Simulation summary

MS0 run on Ba2STe [R3m] finished: energy relative to the R-3m structure = 57.92 meV/atom